barium calcium platinum oxide (BaCaPt2O6) in #38 by r2SCAN+D3(BJ)-ATM → conventional cell volume (20 atoms) 250.3 Å³, volume per atom 12.52 Å³